Within r2SCAN+rVV10, LaY$_{3}$Se$_{4}$ (P6$_{3}$/mmc, #194) is found to have a theoretical bandgap energy of 0.0 eV.
When TiN (phase not stated) is measured, the band gap is 0 eV (metallic, no gap). Within optPBE-vdW, TiN (Pm$\bar{3}$m, #221) is found to have a theoretical bandgap energy of 0.0 eV.
Within DFT-HSE06, BaAu$_{2}$BiSb (P2$_{1}$/m, #11) is found to have a theoretical bandgap energy of 0.0 eV.
RbLiTa$_{2}$O$_{6}$ (Pmm2, #25) (at the lattice parameters of KLiTa$_{2}$O$_{6}$) was studied in Hartree-Fock, where its theoretical bandgap energy equals 11.9 eV.
AlSbO$_{4}$ (P$\bar{4}$2$_{1}$m, #113) was studied in DFT-r2SCAN, where its theoretical bandgap energy equals 0.3 eV.
Experiment gives B2S3 (phase not stated) a band gap of 3.7 eV. Within DD-r2SCANH, B$_{2}$S$_{3}$ (I2$_{1}$3, #199) is found to have a theoretical bandgap energy of 6.7 eV.
Within DFT-HSE06, Ti$_{7}$OsS$_{24}$ (Cm, #8) is found to have a theoretical bandgap energy of 1.4 eV.
Within DFT-HSE06, HfTi$_{3}$Ge$_{2}$ (Fmm2, #42) is found to have a theoretical bandgap energy of 0.0 eV.
NH$_{4}$NO$_{3}$ phase II was studied in DFT-HSE06, where its theoretical bandgap energy equals 5.2 eV.
Within DFT-HSE06, ZnHfTaN$_{3}$ (R3m, #160) is found to have a theoretical bandgap energy of 0.7 eV.
Within DFT-HSE06, Na$_{3}$TaSe$_{2}$S$_{2}$ (Fmm2, #42) is found to have a theoretical bandgap energy of 2.7 eV.
Hf$_{3}$PtAu$_{2}$Zn$_{3}$ (P$\bar{6}$2m, #189) was studied in DFT-r2SCAN, where its theoretical bandgap energy equals 0.0 eV.